[rev-vdW-DF2] Y4C2Se (R-3m): barrier to sliding = 8.72 meV/Å², barrier to sliding, at the harder gap if there are two = 8.72 meV/Å²
[r2SCAN+rVV10] tetragonal AgAlS2(103)/tetragonal AgGaS2(103), lattice match 4: work of separation = 1.68 J/m², shortest distance across = 2.25 Å, interface dipole = 0.63 eV
[r²SCAN] PbTlF3 (#161): electron effective mass = 1.00 m_e
[HSE] InGaS2Se (Cm): lowest optical phonon at the zone centre (negative if imaginary) = 38.34 cm⁻¹
[r²SCAN] W2BaTeO9 (#4): powder d = 1.75 pm/V, largest d with pump and harmonic polarised alike = 3.07 pm/V, Miller ratio = 0.055 pm/V
[r²SCAN] Ni8SiB2 (#12): nearest neighbours (Ni–B) = 2.04 Å, nearest neighbours (Ni–Si) = 2.26 Å
[r2SCAN+U] Ga2MnTeO8 (#65): sizes of spin moments (with spin-orbit coupling, Mn) = 2.61 μB
[HSE] BiYO3 (#164), (2+2) SL: volume = 14.3 Å³/atom